{"formula": "CeIr5Si2", "sg": "Immm", "xc": "r2SCAN", "cell volume V [Å³]": 254.4, "number of atoms in the cell": 16}
{"formula": "YGe3N5", "sg": "P21", "xc": "r2SCAN", "cell volume V [Å³]": 454.7, "number of formula units Z": 4, "volume per atom [Å³]": 12.63}
{"formula": "Gd4LiO2N3", "sg": "P3m1", "xc": "r2SCAN", "cell volume V (10 atoms) [Å³]": 147.8}
{"formula": "CsCl-type CdTm", "xc": "MACE-MPA-0 (machine-learned potential)", "cell volume V [Å³]": 50.66, "number of formula units Z": 1}
{"formula": "GeSi2O6", "sg": "C2", "xc": "MACE-MPA-0 (machine-learned potential)", "cell volume V (Z = 2) [Å³]": 244.8}
{"formula": "MoAu4", "sg": "I4/mmm", "xc": "PBEsol", "cell volume V [Å³]": 165.3, "number of formula units Z": 2}
{"formula": "Sb2O3", "sg": "Cmcm", "xc": "rev-vdW-DF2", "cell volume V (Z = 8) [Å³]": 684.9, "volume per atom [Å³]": 17.12}
{"formula": "BaFI", "sg": "P-6m2", "xc": "PBEsol", "cell volume V [Å³]": 87.89, "number of atoms in the cell": 3}
{"formula": "Rb3K2AgBiSb", "sg": "R3m", "xc": "LDA", "cell volume V (hexagonal axes, 24 atoms) [Å³]": 873.6}
{"formula": "Al3In3AsN4Sb", "sg": "Cm", "xc": "PBEsol", "cell volume V [Å³]": 395.2, "number of atoms in the cell": 24}
{"formula": "AgLiPd2Ti2", "sg": "Amm2", "xc": "WC", "cell volume V (12 atoms) [Å³]": 183.5}
{"formula": "InNi4Ce", "sg": "F-43m", "xc": "r2SCAN", "cell volume V (24 atoms) [Å³]": 348.5}
{"formula": "ordered Ge0.5Sn0.5O2", "sg": "Cmmm", "xc": "SevenNet-l3i5+D3(BJ) (machine-learned potential)", "cell volume V (12 atoms) [Å³]": 131.7}
{"formula": "SnSeTe", "sg": "P3m1", "xc": "LDA", "cell volume V [Å³]": 81.01, "number of formula units Z": 1}
{"formula": "AuScF4", "sg": "P4/mmm", "xc": "MS-PBEl", "cell volume V (Z = 1) [Å³]": 81.52}
{"formula": "GaIn4P3As2", "sg": "Imm2", "xc": "r2SCAN", "cell volume V [Å³]": 511.3, "number of atoms in the cell": 20}
{"formula": "TiSeS", "sg": "P-3m1", "xc": "r2SCAN+D4", "cell volume V (6 atoms) [Å³]": 125.8, "volume per atom [Å³]": 20.97}
{"formula": "CdCu2GeSe3S", "sg": "Cm", "xc": "HSE06", "cell volume V [Å³]": 360.3, "number of formula units Z": 2, "volume per atom [Å³]": 22.52}
{"formula": "Al7Nb", "sg": "P2/m", "xc": "r2SCAN", "cell volume V [Å³]": 129.4, "number of formula units Z": 1}
{"formula": "AlGaN2", "sg": "Cm", "xc": "PBEsol", "cell volume V [Å³]": 261.9, "number of formula units Z": 6, "volume per atom [Å³]": 10.91}
{"formula": "ordered Hf0.75Ti0.25Fe", "sg": "P4/mmm", "xc": "WC", "cell volume V [Å³]": 115.4, "number of atoms in the cell": 8}
{"formula": "IrLaSi", "sg": "P213", "xc": "PET-OMat-S (machine-learned potential)", "cell volume V [Å³]": 266.9, "number of formula units Z": 4}
{"formula": "CrCs4P2Te", "sg": "P2/m", "xc": "r2SCAN+rVV10", "cell volume V [Å³]": 686.9, "number of formula units Z": 2}
{"formula": "Pd2La2Mg3", "sg": "C2/m", "xc": "MACE-MPA-0 (machine-learned potential)", "cell volume V (14 atoms) [Å³]": 338.2}
{"formula": "AgCd", "sg": "P4/mmm", "xc": "r2SCAN", "cell volume V (Z = 1) [Å³]": 37.51}
{"formula": "TiAl3-type Pd3Ta", "xc": "optB88-vdW", "cell volume V [Å³]": 124.0, "number of atoms in the cell": 8}
{"formula": "MnP-type molybdenum monoarsenide", "xc": "r2SCAN", "cell volume V [Å³]": 130.2, "number of atoms in the cell": 8}
{"formula": "Zr4GeSi", "sg": "I422", "xc": "PBEsol", "cell volume V [Å³]": 229.7, "number of formula units Z": 2}
{"formula": "MoNi5", "sg": "Cmmm", "xc": "MACE-MPA-0 (machine-learned potential)", "cell volume V (12 atoms) [Å³]": 139.4, "volume per atom [Å³]": 11.61}
{"formula": "Ta3N5", "sg": "Cmcm", "xc": "MACE-MPA-0 (machine-learned potential)", "cell volume V (Z = 4) [Å³]": 413.4}
{"formula": "Y3Sc2Al3O12 garnet", "xc": "MS2", "cell volume V (Z = 8) [Å³]": 1872, "volume per atom [Å³]": 11.70}
{"formula": "Cu4Pt4Pd3", "sg": "R-3m", "xc": "r2SCAN", "cell volume V (hexagonal axes) [Å³]": 461.3, "number of formula units Z": 3}